Simulation summary

r²SCAN gives Rh3Ca2As in R-3m, #166 ((0001) biaxial strain, ε = -1%) a cell volume per atom of 17.3 Å3/atom.

GGA-PBEsol predicts that CdCaOSe in P6_3mc, #186 has a cell volume per atom of 20.5 Å3/atom.

GGA-PBEsol predicts that SnZr3 in Pm-3m, #221 has a density of states N(E) averaged over approximately EF ± 0.4 eV of 1.227 states/eV per atom and a maximum phonon frequency at Γ (simulation cell) of 206.7 cm^-1.

r²SCAN predicts that Pt6AmB2 in P6/mmm, #191 has an occupation n_6d per Am atom of 2.1, an occupied Am 6d band centre relative to EF of -3.61 eV, an occupation n_5f per Am atom of 6.6, an occupied Am 5f band centre relative to EF of -0.50 eV, an occupation n_5d per Pt atom of 8.9 and an occupied Pt 5d band centre relative to EF of -3.67 eV.

r2SCAN+rVV10 predicts that monoclinic Nb2O5 (100) with a perovskite YScO3 (110) overlayer has a separation work of 1.92 J/m2, a minimum atom–atom distance between film and substrate of 1.99 Å and an interface dipole (ID) of -2.07 eV.

r2SCAN+rVV10 gives C16H12N2OS in P-1 an energy above hull (E_hull) of 235 meV per atom, a cohesive energy of 5.23 eV/atom and a density ρ of 1.45 g/cc.

r²SCAN predicts that Pd3Ba2As3 in Immm, #71 has an imaginary dielectric function ε2 (interband only) at 3 eV of 7.8 and an imaginary dielectric function ε2 (interband only) at 5 eV of 7.1.

r2SCAN+rVV10 predicts that Si0.275B0.637C0.088:H glass (9 at.% H, 1.872 g/cm3) (remark: a learned potential made the glass) has a harmonic lattice specific heat CV at 500 K of 1.33 J/(g K) and a harmonic lattice specific heat CV at 600 K of 1.43 J/(g K).

r2SCAN+rVV10 predicts that Cs2MnSnTe4 in Fddd (at 300 K) has a phonon thermal conductivity (κph) of 0.46 W/m-K, an isotopically pure κph of 0.47 W/m-K, a lattice thermal conductivity of a polycrystal with 100 nm grains of 0.40 W/m-K, a lattice thermal diffusivity of 0.47 mm²/s, a constant-volume volumetric heat capacity ρc_v of 0.99 MJ/(m³ K) and an anharmonic linewidth/frequency (heat-capacity-weighted, %) of 3.4.

r²SCAN gives NaMgAsO4 in I-4 (at 20 GPa) a min. optical phonon freq. at Γ (imag. as negative) of 206.7 cm^-1.

r²SCAN gives Pt9Cr2Hf in P4/mmm, #123 a bulk modulus K of 239 GPa.

r²SCAN predicts that FeTiSb in P6_3mc, #186 (remark: doubtful) has a density of states N(E) averaged over approximately EF ± 0.2 eV of 0.587 states/eV per atom, a spin polarisation in the vicinity of the Fermi level of -36.73 % and a largest local magnetic moment (spin contribution) of 2.169 μ_B.

GGA-PBEsol gives Sn4MgSe5 in R-3m, #166 (+1% equibiaxial strain in (0001), other strain components zero) a min. optical phonon freq. at Γ (imag. as negative) of 37.70 cm^-1.

r²SCAN gives Pt4Cu3Zn in I4/mmm an optical reflectivity R at 450 nm of 53 %, an optical reflectivity R at 550 nm of 55 %, an optical reflectivity R at 633 nm of 64 % and an optical reflectivity R at 650 nm of 65 %.

r²SCAN predicts that amorphous Ti56Ta18Si14Zr12 (remark: a learned potential made the glass) has a density ρ of 7.011 g/cc, an average coordination number of 12.18, an average bond length of 2.925 Å and a formation energy E_f of -0.129 eV/atom.

r²SCAN gives Li2ZnGeO4 in Pc a main component Vzz of the EFG tensor at Zn of -1.53 ×10²¹ V/m², an electric field gradient asymmetry η at the zinc nucleus of 0.04, a magnitude of the Zn quadrupole coupling constant of 4.53 MHz, a Zn NQR frequency ν_NQR (highest line) of 1.36 MHz, a main component Vzz of the EFG tensor at Ge of -0.76 ×10²¹ V/m² and an electric field gradient asymmetry η at the germanium nucleus of 0.47.

r²SCAN gives wurtzite magnesium telluride (uniaxial strain ∥ [11-20]: -3%, transverse dimensions constant) a mean NN distance of 2.767 Å, a shortest Mg–X distance (X in the first shell) of 2.767 Å and a longest Mg–X distance (X = first-shell neighbor) of 2.782 Å.

r²SCAN predicts that CdBa3Sb2O9 in P-3m1, #164 has an E_form of -2.28 eV/atom.

r2SCAN+rVV10 gives Ba3P2Se8 in P-3m1, #164 a main component Vzz of the EFG tensor at P of -0.012 ×10²¹ V/m² and an electric field gradient asymmetry η at the phosphorus nucleus of 0.00.

r2SCAN with HSE06 band edges gives a Vac_Ba center in InBa2O3F in P4/nmm, #129 (Wyckoff position 2c at (0.25, 0.25, 0.38), growth conditions giving the defect its lowest formation energy) (remark: further charges may be stable) a formation energy ΔEf with the Fermi level at the center of the bandgap of 0.96 eV.

r²SCAN predicts that NbRb2Te3O12 in R-3m, #166 has a density of states at the Fermi energy including spin-orbit interaction of 0.17 per eV per atom.

r2SCAN+rVV10 with HSE06 band edges predicts that cubic CuCl (100)/monoclinic AlGa3N4 (010) [wurtzite (11-20)] has a valence band offset (CuCl relative to AlGa3N4) of 1.28 eV and a conduction band offset (CuCl relative to AlGa3N4) of -0.09 eV.

r2SCAN+rVV10 gives tetragonal BaNb7O9 (001) with a tetragonal Fe2B (101) overlayer a separation work of 1.68 J/m2, a minimum atom–atom distance between film and substrate of 1.95 Å and a Φ(Fe2B) − Φ(BaNb7O9) of 1.21 eV.

rVV10 gives ordered Zr0.25Ti0.75S2 in P2/m, #10 an energy difference ΔE with respect to the R-3m ordered configuration of 2.371 meV per atom.

r2SCAN+U predicts that CrCaO3 in P-1, #2 has a main component Vzz of the EFG tensor at Ca of 0.85 ×10²¹ V/m², an electric field gradient asymmetry η at the calcium nucleus of 0.70, a magnitude of the Ca quadrupole coupling constant of 0.835 MHz, a Ca NQR frequency ν_NQR (highest line) of 0.170 MHz, a main component Vzz of the EFG tensor at Cr of -5.66 ×10²¹ V/m² and an electric field gradient asymmetry η at the chromium nucleus of 0.74.

r²SCAN predicts that IrMoTaHf in F-43m, #216 has an occupation n_5d per Ir atom of 7.8 and an occupied Ir 5d band centre relative to EF of -4.04 eV.

r²SCAN gives CsLiN2H4S2O6 in P-1 a static relative permittivity of 5.0.

HISS predicts that TiV3C2 in P3m1 has a density of states N(E) averaged over approximately EF ± 0.2 eV of 0.431 states/eV per atom.

r²SCAN gives RhNbBaAs2 in I-4m2, #119 an imaginary dielectric function ε2 (interband only) at 0.5 eV of 21, an imaginary dielectric function ε2 (interband only) at 0.75 eV of 12, an imaginary dielectric function ε2 (interband only) at 1 eV of 14, an imaginary dielectric function ε2 (interband only) at 1.25 eV of 15, an imaginary dielectric function ε2 (interband only) at 1.5 eV of 15 and an imaginary dielectric function ε2 (interband only) at 2 eV of 12.

r²SCAN gives Pd2CaSi3 in C2/m, #12 a CIE 1976 lightness of 79, a CIELAB a* (+ red, − green) of -1, a CIELAB b* of 7 and a CIELAB chroma C* of 7.

r2SCAN+U gives V2NbBa3O9 in Cm, #8 an elastic tensor component C44 of 96.9 GPa, an elastic tensor component C55 of 94.5 GPa, an elastic tensor component C66 of 105 GPa, an elastic tensor component C15 of 13.1 GPa, an elastic tensor component C25 of -16.0 GPa and an elastic tensor component C35 of -0.7 GPa.

r²SCAN gives dilute-limit Ba incorporation in NiAs-type rhodium monotelluride (remark: it replaces Te; with a chemical potential of -0.73 eV for the replaced atom) an enthalpy of dissolution of the solute from its elemental form of -0.58 eV.